r2SCAN meta-GGA gives Mg₂SnGeN₄(010) surface (Pc) a surface ionization energy of 5.15 eV. r2SCAN meta-GGA gives SnF₃(100) surface (Fm3̄m) a surface ionization energy of 7.60 eV. r2SCAN+rVV10 gives HgCd₂S₃(010) surface (Cmc2₁) (outermost layer HgCd₂S₃, subsurface HgCd₂S₃, from the bulk band edges) a surface ionization energy of 6.17 eV. r2SCAN meta-GGA predicts that potassium hydride(210) surface (Fm3̄m) (outermost layer a half layer of KH, subsurface KH, from the bulk band edges) has a surface ionization energy of 4.12 eV. TASK predicts that wurtzite magnesium sulphide(112̄0) surface (P6₃mc) (18.1 Å film) has a surface ionization energy of 6.90 eV. r2SCAN meta-GGA predicts that CoSF(001) surface (P2/m) (outermost layer a half layer of F, subsurface a half layer of Co, a half layer of F and S, from the bulk band edges) has a surface ionization energy of 5.99 eV. r2SCAN meta-GGA predicts that olivine dimagnesium silicate(100) surface has a surface ionization energy of 5.84 eV. r2SCAN+rVV10 predicts that MgZnSe₂(112) surface (P4̄m2) (outermost layer MgZnSe₂, subsurface MgZnSe₂, from the bulk band edges) has a surface ionization energy of 6.26 eV. r2SCAN+rVV10 predicts that CsP₇(100) surface (Pbcm) (outermost layer P, subsurface 2 P, from the bulk band edges) has a surface ionization energy of 4.28 eV. r2SCAN meta-GGA predicts that Y₂OS₂(102̄) surface (P2₁/c) (outermost layer S, subsurface Y, from the bulk band edges) has a surface ionization energy of 5.78 eV. r2SCAN meta-GGA predicts that Ba₃LaInO₆(101̄1) surface (R3̄c) (outermost layer a half layer of BaLa, subsurface O, from the bulk band edges) has a surface ionization energy of 3.19 eV. HSE06 hybrid DFT predicts that Ba₂InO₃F(100) surface (P4/nmm) (outermost layer Ba₂InO₃F, subsurface Ba₂InO₃F, from the bulk band edges) has a surface ionization energy of 4.35 eV. r2SCAN meta-GGA gives CsPbTlCl₆(112̄0) surface (P312) (10.8 Å film) a surface ionization energy of 7.38 eV. HSE06+D3 predicts that a two-dimensional structure of In₅GaSe₃S₃ (Cm) (1 layer) has a surface ionization energy of 6.56 eV. r2SCAN meta-GGA gives yttrium dioxymonocyanamide(101̄1) surface (P3̄m1) a surface ionization energy of 5.65 eV. TM predicts that a two-dimensional structure of SbAsO₃ (P2₁/c) (1 layer) has a surface ionization energy of 6.02 eV.